DFT results

formula & symmetry & method & width of the hyperbolic region [eV] & average interband dielectric loss factor ε″ over the 800–2500 nm band \\
\hline
tetragonal Yb$_5$Au$_3$ & I4/mcm & DFT (r2SCAN) & 0.00 & 45 \\
monoclinic La$_8$RuIn$_2$ & C2/m & DFT (r2SCAN) & 0.00 & 44 \\